First-principles data

Sr2Ag3AuSb4 (P-4m2) by r2SCAN+rVV10 → electric field gradient (EFG) Vzz at strontium nuclei 1.50 ×10²¹ V/m², EFG asymmetry (Sr) 0.14, magnitude of e²qQ/h at the Sr site 11.1 MHz, highest nuclear quadrupole resonance frequency of strontium 1.84 MHz
KPb2AcCl8 (Pmmm) by r2SCAN+rVV10 → electric field gradient (EFG) Vzz at actinium nuclei 5.13 ×10²¹ V/m², EFG asymmetry (Ac) 0.44
Ba2Au4Zn3Bi intermetallic (No. 115) by r2SCAN → electric field gradient (EFG) Vzz at barium nuclei 1.15 ×10²¹ V/m², EFG asymmetry (Ba) 0.39, magnitude of e²qQ/h at the Ba site 6.55 MHz, highest nuclear quadrupole resonance frequency of barium 3.36 MHz, electric field gradient (EFG) Vzz at bismuth nuclei -29.7 ×10²¹ V/m², EFG asymmetry (Bi) 0.00
MgMnGa intermetallic (No. 11) by r2SCAN → electric field gradient (EFG) Vzz at magnesium nuclei -0.44 ×10²¹ V/m², EFG asymmetry (Mg) 0.35, magnitude of e²qQ/h at the Mg site 2.09 MHz, highest nuclear quadrupole resonance frequency of magnesium 0.614 MHz, electric field gradient (EFG) Vzz at manganese nuclei 2.31 ×10²¹ V/m², EFG asymmetry (Mn) 0.56
hafnium titanium silicide Hf2Ti3Si4 (No. 14) by r2SCAN → electric field gradient (EFG) Vzz at hafnium nuclei -5.87 ×10²¹ V/m², EFG asymmetry (Hf) 0.84, magnitude of e²qQ/h at the Hf site 479 MHz, highest nuclear quadrupole resonance frequency of hafnium 94.8 MHz
yttrium zinc arsenide YZn3As3 (No. 40) by r2SCAN → electric field gradient (EFG) Vzz at yttrium nuclei 1.86 ×10²¹ V/m², EFG asymmetry (Y) 0.01
LaNiRhGaSn (No. 129) by r2SCAN → electric field gradient (EFG) Vzz at gallium nuclei 4.25 ×10²¹ V/m², EFG asymmetry (Ga) 0.00, magnitude of e²qQ/h at the Ga site 17.6 MHz, highest nuclear quadrupole resonance frequency of gallium 8.78 MHz, electric field gradient (EFG) Vzz at tin nuclei 1.39 ×10²¹ V/m², EFG asymmetry (Sn) 0.00
Li2WO3(TeO3) (No. 14) by r2SCAN → electric field gradient (EFG) Vzz at tungsten nuclei 22.0 ×10²¹ V/m², EFG asymmetry (W) 0.68, electric field gradient (EFG) Vzz at tellurium nuclei -49.1 ×10²¹ V/m², EFG asymmetry (Te) 0.31